NaPtO6I (P312) was studied in MACE-MPA-0 (machine-learned potential) (remark: without LO-TO splitting), where its highest zone-center phonon equals 587 cm-1.

Rh(111) on ZnTiO3(0001) (ilmenite structure) was studied in r²SCAN+rVV10 with HSE06 band edges, where its electron barrier equals 2.16 eV.

Sr2ScF7 (P21/c) was studied in r²SCAN shifted to the HSE06 gap, where its onset of direct absorption at 1 per μm equals 9.04 eV, its theoretical onset above band gap equals 0.03 eV, its onset of direct absorption at 10 per μm equals 9.07 eV, its direct absorption at 589 nm equals 0.00 per μm and its efficiency of an ideal solar cell 0.5 μm thick by direct absorption equals 0.0 %.

Rb2BaFeO4 (I-4) was studied in r²SCAN+U, where its Curie Weiss temperature equals -8.7 K.

HfSeTe (C2/m) was studied in r²SCAN+D3(BJ), where its lattice constant a equals 14.50 Å, its lattice constant b equals 3.871 Å, its lattice constant c equals 6.680 Å, its density equals 7.535 g/cm³, its mean distance to the nearest neighbour equals 2.736 Å and its β of the conventional cell equals 115.2 °.

Sc6PdPt5 (Cmmm) was studied in DFT (r2SCAN), where its elastic constant (C44) equals 51.9 GPa, its elastic constant (C55) equals 53.2 GPa and its elastic constant (C66) equals 33.3 GPa.

Within DFT (r2SCAN), Sr2Pd2Ag (C2/c) is found to have a formation energy of -0.54 eV/atom.

Tl2NiFeF6 (I4/mmm) was studied in r²SCAN+U, where its magnetisation equals 0.16 T.

Within DFT (r2SCAN), a (110)-oriented surface of WFe4Pt (F-43m) (terminated by 2 Fe, with WFe2Pt beneath) is found to have a work function of 3.97 eV.

N-type conduction in LiAlP2S6 (C2/c) was studied in r²SCAN + SOC, where its highest power factor over relaxation time (300 K) equals 17 ×10¹⁰ W/(m K² s), its highest power factor over relaxation time (600 K) equals 31 ×10¹⁰ W/(m K² s) and its highest power factor over relaxation time (900 K) equals 42 ×10¹⁰ W/(m K² s).

Ru2Ni2GeSi (P4mm) was studied in DFT-PBEsol, where its lowest optical phonon at the zone centre (negative if imaginary) equals 111.9 cm⁻¹.

Within HSE06+D3(BJ), TiMo3S6Te2 (P1) is found to have a density of states within about 0.4 eV of the Fermi level of 0.241 states/eV per atom.

BaMgO2 (P3121) was studied in r²SCAN+D3(BJ), where its lowest optical phonon at the zone centre (negative if imaginary) equals 86.76 cm⁻¹, its mean electronic relative permittivity equals 3.409, its long-wavelength refractive index (mean over directions) equals 1.846 and its birefringence (extraordinary less ordinary index) equals 0.021.

Nb(Zr) in Cs2Ac2ZrSe6 (C2/m) was studied in r²SCAN+rVV10 with HSE06 band edges, where its emission width at 300 K (hole capture at charge 0) equals 0.32 eV.

Within DFT (r2SCAN), LiSmSn (P63mc) is found to have a mean Bader charge (Li) of 0.84 e, a mean Bader charge (Sm) of 1.40 e and a mean Bader charge (Sn) of -2.24 e.

Within PBE0, NaGaTe2 (P-4m2) is found to have a theoretical band gap of 1.79 eV.